| crystal | symmetry | functional | Sommerfeld coefficient [mJ/(mol K²)] |
|---|---|---|---|
| V5CN4 | P-6m2 | PBEsol with the coupling to phonons | 11.66 |